According to r2SCAN meta-GGA, SrGeOSe2 [P212121] has a 4p orbital population per Se atom (occupied states) of 4.9 and a Se 4p-band center vs. VBM (occupied states) of -1.30 eV.
According to r2SCAN+rVV10 with HSE06 band edges, R3m BaTiO3(11-20) on I-42m Ag2ZnSnS4(001) has a valence band offset of BaTiO3 with respect to Ag2ZnSnS4 of -1.99 eV and a conduction band offset of BaTiO3 with respect to Ag2ZnSnS4 of 0.348 eV.
According to r2SCAN with HSE06 band edges, europium incorporated on the lanthanum sublattice in La2ScAlO6 [P21/c] has a zero-phonon line energy E_ZPL for capture of a hole by the defect with charge -1 of 3.00 eV, a reorganisation energy λ for hole capture by a centre of charge -1 of 0.72 eV, a mean phonon energy Eph for capture of a hole by the -1 charge state of 55 meV, a Huang–Rhys factor (lower bound) for hole capture in the -1 charge state of 13.2, a crossing-point barrier for nonradiative multiphonon hole capture by the center in charge state -1 of 1.79 eV and a free-to-bound emission peak (radiative hole capture, initial q = -1) of 2.28 eV.
According to r2SCAN meta-GGA, ZrIrPt2 [P4/mmm] has a main component Vzz of the EFG tensor at Zr of 1.22 ×10²¹ V/m², a Zr quadrupolar asymmetry parameter ηQ of 0.00, a Zr quadrupolar coupling constant CQ (absolute value) of 5.18 MHz and a Zr NQR frequency ν_NQR (highest line) of 1.56 MHz.
At the r2SCAN with HSE06 band edges level, a titanium vacancy in rutile (TiO2) (in the growth environment that most promotes this defect) shows an E_form at the VBM (q = +2) of 4.81 eV, an E_form at the VBM (q = +1) of 5.01 eV, an E_form at the VBM (q = 0) of 6.13 eV, an E_form at the VBM (q = -1) of 7.19 eV, an E_form at the VBM (q = -2) of 8.63 eV and an E_form at the VBM (q = -4) of 9.69 eV.
According to r2SCAN meta-GGA, SrNiGe2 [Cmcm] has an unscreened Drude plasma energy of 4.55 eV, a smallest eigenvalue of the unscreened plasma frequency tensor of 3.32 eV, a first (lowest) plasmon energy of 14.05 eV, a plasmonic quality factor −ε1/ε2 at 633 nm of 0.15, a solar absorptance of an opaque sample of 46 % and a luminous transmittance T_lum for a 10 nm thin film of 42 %.
According to ensemble Monte Carlo (on r2SCAN's valleys corrected by HSE06), Cu3TaTe2Se2 [Cmm2] has an electron velocity roll-off from the peak field Ep to 2E_p of 8 %, a peak electron drift velocity of 0.26 10⁷ cm/s, an electric field to reach 90% of the maximum electron drift velocity of 27 kV/cm, a μe along the field (Monte Carlo) of 160 cm²/Vs, an average energy per electron in an electric field of 100 kV/cm of 0.160 eV and an average electron transit velocity for the first 50 nm traveled in a 100 kV/cm field of 0.29 10⁷ cm/s.
At the r2SCAN meta-GGA level, Y6CO2N2 [C2/m] shows an average QTAIM charge of Y of 1.71 e, an average QTAIM charge of C of -2.37 e, an average QTAIM charge of O of -1.55 e and an average QTAIM charge of N of -2.05 e.
According to r2SCAN meta-GGA, TlCu2O2 [Imma] has an E(VB) − E(VB−1) in the spin channel of the valence-band maximum of 0.01 eV.
According to r2SCAN meta-GGA, ScHf4C6 [I4/mmm] has a theoretical density of 10.12 g cm⁻³, a cohesive energy of the solid of 7.59 eV per atom and a D(EF) of 0.208 per eV per atom.
At the r2SCAN meta-GGA level, the (001) surface of Co2Ge [Pnma] shows an electron work function of 4.6 eV.
According to revTPSS, zinc-blende ZnS has a single-crystal elastic constant C33 of 97.5 GPa, a single-crystal elastic constant C44 of 44.4 GPa and a single-crystal elastic constant C66 of 44.4 GPa. Experimentally, it has a C44 of 44.8 GPa (zincblende).
At the r2SCAN meta-GGA level, Ti2BiSe [P21/c] shows a Ti 3d PDOS at EF (states/eV/Ti atom) of 0.43, a Bi 6s PDOS at EF (states/eV/Bi atom) of 0.003, a Bi 6p PDOS at EF (states/eV/Bi atom) of 0.069 and a Se 4p PDOS at EF (states/eV/Se atom) of 0.026.
At the HSE06 hybrid DFT level, TiAs [P-6m2] (-3% (0001) biaxial strain) shows a lowest zone-center optical phonon frequency (negative if imaginary) of 264.9 cm⁻¹.
According to r2SCAN+U, V2OF5 [Pc] has a CBM effective mass of 9.40 m_0.
At the r2SCAN meta-GGA level, Mg3Ir4Sn [Pmmm] shows a theoretical density of 13.09 g cm⁻³, a formation energy with respect to competing phases of 48 meV atom⁻¹, a cohesive energy of the solid of 4.97 eV per atom and a D(EF) of 0.28 per eV per atom.
At the r2SCAN meta-GGA level, LaIn2S4 [Cmcm] shows a reflectance at 450 nm of 26 %, a reflectance at 550 nm of 18 %, a reflectance at 633 nm of 17 % and a reflectance at 650 nm of 17 %.
At the r2SCAN meta-GGA level, Y2GeAs2 [P3m1] shows a shear modulus μ of 41 GPa and a Young's modulus of 103 GPa.
According to HSE06 hybrid DFT, MgMnFeO4 [P4122] has a highest Fe on-site moment magnitude within atom-centered spheres of 4.01 Bohr magnetons, a highest Mn on-site moment magnitude within atom-centered spheres of 3.36 Bohr magnetons and a highest O on-site moment magnitude within atom-centered spheres of 0.18 Bohr magnetons.
According to HSE06 hybrid DFT, Li2MoS4 [Fd-3m] has a ΔHf of -0.8 eV per atom.
At the HSE06 hybrid DFT level, LiTl2CuS2 [Ibam] shows a calculated direct band gap of 1.39 eV, a calculated Eg^SOC of 0.85 eV and a calculated spin-orbit-corrected direct band-gap energy of 1.30 eV.
At the r2SCAN meta-GGA level, Pd2Bi [I4/mmm] shows a ΔHf of -0.2 eV per atom.
According to r2SCAN meta-GGA, Ta4BP [P4/mcc] has a C_abs/V of a small sphere in water (400–700 nm) of 12 μm²/μm³ and a C_abs/V of a small sphere in water (700–1350 nm) of 4.0 μm²/μm³.
According to HSE06 + SOC, p-type transport in Ba8SrB6N12 [Pm-3m] has a maximum PF/τ at 300 K of 21 ×10¹⁰ W/(m K² s), a maximum PF/τ at 600 K of 47 ×10¹⁰ W/(m K² s) and a maximum PF/τ at 900 K of 58 ×10¹⁰ W/(m K² s).
According to r2SCAN+rVV10, Ba3Si2As4 [C2/c] has a phonon contribution to the Helmholtz free energy (T = 50 K) of 29 meV atom⁻¹, a phonon contribution to the Helmholtz free energy (T = 100 K) of 23 meV atom⁻¹, a phonon contribution to the Helmholtz free energy (T = 200 K) of 0.0 meV atom⁻¹, a phonon contribution to the Helmholtz free energy (T = 298 K) of -35 meV atom⁻¹, a phonon contribution to the Helmholtz free energy (T = 600 K) of -182 meV atom⁻¹ and a phonon contribution to the Helmholtz free energy (T = 1000 K) of -437 meV atom⁻¹.
At the r2SCAN meta-GGA level, YZrIr2Al [F222] shows a volume per atom of 20 Å³/atom.
At the LDA+SOC level, TiRuFeAl [F-43m] shows a magnetization M of 0.2 μ_B/atom.
At the r2SCAN+rVV10 level, C10H8Br2CdCl2N2 [P21/c] shows an energy above the convex hull of 297 meV atom⁻¹, a cohesive energy of the solid of 4.66 eV per atom and a theoretical density of 2.51 g cm⁻³.
At the DFT-LDA level, B2 VRu shows a density of states within about 0.2 eV of the Fermi energy of 1.669 states/eV per atom and an average Fermi velocity of 3.010 10⁵ m/s.
At the r2SCAN meta-GGA level, the (100) surface of SrMgZnGe2 [I-4m2] (8.8 Å film) shows an E_surf of 0.9 J m⁻².
According to r2SCAN+rVV10, Cr (100) (Im-3m) on PbS (100) (Fm-3m) has a closest atomic contact across the interface of 2.32 Å.
According to r2SCAN+rVV10, C11H9F2NO2 [P-1] has an energy spacing of the two uppermost valence bands of 0.18 eV.